Calculated properties

Hf2ZrSe6 [P-31m] by HSE06 → calculated minimum vertical band gap 1.931 eV
tetragonal Li2CN2 (lithium carbodiimide) [No. 139] by GW (G0W0@PBE) → calculated minimum vertical band gap 5.837 eV